We ran PBEsol+DMFT on ScFe5 (space group P6/mmm, hexagonal) (+3% shear, axes [1-100] and [11-20]) and found that its Sommerfeld coefficient γ is 177.60 mJ/(mol K²).
We ran PBEsol+DMFT on L12 Pd3Ag (biaxially strained by -0.75% in the (001) plane) and found that its Sommerfeld coefficient γ is 12.144 mJ/(mol K²).
When 6H-perovskite Ba3FeIr2O9 is calculated with DFT-r2SCAN, the energy above hull (E_hull) is 0.0 meV atom⁻¹, the energy of cohesion is 5.37 eV/atom, the N(E_F) is 0.24 per eV per atom, the Sommerfeld parameter γ from the bare DOS at E_F is 8.5 mJ/(mol K²), the density is 8.14 g/cm³ and the spin-orbit-corrected formation energy per atom is -2.014 eV/atom.
When NbCoAu (space group Cmcm, orthorhombic) is calculated with DFT-r2SCAN, the energy above hull (E_hull) is 53 meV atom⁻¹, the energy of cohesion is 4.93 eV/atom, the N(E_F) is 0.53 per eV per atom, the Sommerfeld parameter γ from the bare DOS at E_F is 3.78 mJ/(mol K²), the density is 12.55 g/cm³ and the spin-orbit-corrected formation energy per atom is -0.089 eV/atom.
When hexagonal titanium diboride (TiB2) is calculated with PBEsol+DMFT, the Sommerfeld coefficient γ is 1.071 mJ/(mol K²). Experiment gives TiB2 (P6/mmm) a Sommerfeld coefficient of 1.08 mJ/(mol K²).
We ran DFT-r2SCAN on CsCo2S2 (space group I4/mmm) and found that its energy above hull (E_hull) is 46 meV atom⁻¹, its energy of cohesion is 3.93 eV/atom, its N(E_F) is 0.45 per eV per atom, its Sommerfeld parameter γ from the bare DOS at E_F is 5.25 mJ/(mol K²) and its density is 5.03 g/cm³.
We ran DFT-r2SCAN on Ca3NiIn3Si2 (space group P-62m, hexagonal) and found that its energy above hull (E_hull) is 135 meV atom⁻¹, its energy of cohesion is 3.53 eV/atom, its N(E_F) is 0.27 per eV per atom, its Sommerfeld parameter γ from the bare DOS at E_F is 5.76 mJ/(mol K²) and its density is 4.87 g/cm³.
We ran DFT-r2SCAN on PtF4 (space group Fdd2) and found that its constant-volume heat capacity at 50 K is 21.5 J/(mol K), its constant-volume heat capacity at 100 K is 49.0 J/(mol K), its constant-volume heat capacity at 200 K is 82.0 J/(mol K), its constant-volume heat capacity at 298 K is 99.5 J/(mol K), its constant-volume heat capacity at 600 K is 117.0 J/(mol K) and its constant-volume heat capacity at 1000 K is 121.5 J/(mol K).
When Li2Mg2Si4O11 (space group P-1) is calculated with DFT-r2SCAN, the constant-volume heat capacity at 50 K is 28 J/(mol K), the constant-volume heat capacity at 100 K is 104 J/(mol K), the constant-volume heat capacity at 200 K is 232 J/(mol K), the constant-volume heat capacity at 298 K is 308 J/(mol K), the constant-volume heat capacity at 600 K is 410 J/(mol K) and the constant-volume heat capacity at 1000 K is 448 J/(mol K).
We ran DFT-r2SCAN on HgInPSe (space group R3m, rhombohedral) and found that its wavenumber of the lowest-lying optical phonon at the Brillouin zone centre (negative if imaginary) is 29.20 cm^-1, its mean coefficient of linear thermal expansion at T = 300 K is 5.588 ppm/°C, its Grüneisen constant γ at 300 K is 0.687, its constant-pressure heat capacity (Cp) at 300 K is 94.08 J/(mol K) and its third-law entropy at 298.15 K is 162.36 J/(mol K).
We ran DFT-r2SCAN on BaAu2Ga2 (space group P4/nmm, tetragonal) and found that its energy above hull (E_hull) is 0.0 meV atom⁻¹, its energy of cohesion is 3.54 eV/atom, its N(E_F) is 0.53 per eV per atom, its Sommerfeld parameter γ from the bare DOS at E_F is 6.30 mJ/(mol K²), its density is 9.74 g/cm³ and its spin-orbit-corrected formation energy per atom is -0.639 eV/atom.
We ran DFT-r2SCAN on ZnGa3Al12 (space group P4/mmm, tetragonal) and found that its energy above hull (E_hull) is 51 meV atom⁻¹, its energy of cohesion is 3.27 eV/atom, its N(E_F) is 0.35 per eV per atom, its Sommerfeld parameter γ from the bare DOS at E_F is 13.3 mJ/(mol K²) and its density is 3.88 g/cm³.